Crystal, Symmetry, Theory, Result
monoclinic La4Ga2Pb3Ge3, C2, HSE06, unit cell volume 657.9 Å³; number of formula units Z 2
triclinic C10H6Cl2N2S2, P-1, rVV10, unit cell volume 540.7 Å³; number of atoms in the cell 44; volume per atom 12.29 Å³
monoclinic Ta2NbMo2S10, Cm, r²SCAN+D3(BJ), cell volume 561.0 Å³; number of formula units Z 2
wurtzite ZnO, P63mc, PET-OMAD-S (machine-learned potential), cell volume 47.24 Å³; number of formula units Z 2
trigonal CdZnSeTe, P3m1, r2SCAN, cell volume V (4 atoms) 115.0 Å³
orthorhombic TaW5BeGe, Pmm2, r2SCAN, volume of the unit cell (8 atoms) 120.5 Å³
hexagonal Tl2Ag2SeTe, P-6m2, HISS, unit-cell volume 172.0 Å³; number of atoms in the cell 6; volume per atom 28.66 Å³
tetragonal SrCu2O2, I41/amd, AM05, unit cell volume 289.6 Å³; number of atoms in the cell 20
rhombohedral Li2Cd2PBi, R3m, r2SCAN, unit cell volume (hexagonal axes) 408.3 Å³; number of atoms in the cell 18
tetragonal V2N, I41/amd, r2SCAN, cell volume (12 atoms) 127.2 Å³
orthorhombic CdZn2Te3, Cmc21, PET-OMat-S (machine-learned potential), unit cell volume (24 atoms) 759.6 Å³
monoclinic Sn2Ge3SiN8, C2, MACE-MPA-0+D3(BJ) (machine-learned potential), unit-cell volume 345.8 Å³; number of atoms in the cell 28